With PBE, we obtain for InO$_{6}$TlZr$_{2}$ (Amm2) a conventional cell volume (20 atoms) of 299.7 Å³ and a volume per atom of 14.99 Å³.

With SevenNet-0+D3(BJ) (machine-learned potential), we obtain for BaSnTi2O6 (P4mm) (remark: doubtful: it relaxed to a cell whose proportions differ from the given one's by over 8%) a unit-cell volume of 130.3 Å³, a number of formula units Z of 1 and a volume per atom of 13.03 Å³.

Calculations on ZnHg5Te6 (I222) with PBEsol yield a volume of the unit cell (24 atoms) of 709.9 Å³.

Calculations on AlLu$_{2}$O$_{6}$Sn$_{3}$ (C2/m) with PBEsol yield a cell volume of 358.0 Å³ and a number of atoms in the cell of 24.

Calculations on LaO$_{3}$Y (P2/m) with r2SCAN yield a volume of the conventional unit cell of 150.6 Å³ and a number of atoms in the cell of 10.

With MACE-MPA-0 (machine-learned potential), we obtain for AgAu (I4$_{1}$/amd) a volume of the conventional unit cell of 144.0 Å³, a number of atoms in the cell of 8 and a volume per atom of 18.01 Å³.

With r2SCAN+D3(BJ), we obtain for As$_{2}$Se$_{3}$ (P$\bar{3}$m1) a unit-cell volume (5 atoms) of 116.3 Å³.

Calculations on TeZn with PBE+D3 yield a volume of the conventional unit cell of 230.9 Å³, a number of formula units Z of 4 and a volume per atom of 28.87 Å³.

Calculations on HgLiO (R$\bar{3}$m) with r2SCAN yield a conventional cell volume (hexagonal axes, 18 atoms) of 267.7 Å³.

Calculations on La$_{3}$LuS$_{4}$ (Pm$\bar{3}$m) with r2SCAN+rVV10 yield a unit-cell volume (8 atoms) of 190.8 Å³.

With MS-PBEl, we obtain for O$_{8}$Sn$_{3}$Zr (I$\bar{4}$2m) a cell volume V of 280.7 Å³ and a number of atoms in the cell of 24.

Calculations on beta-AlB$_{4}$Lu with r2SCAN yield a conventional cell volume of 234.2 Å³ and a number of formula units Z of 4.